Simulation summary

HfZr8 [P6/mmm, #191] by r2SCAN -> unit cell volume (9 atoms) 206.7 Å³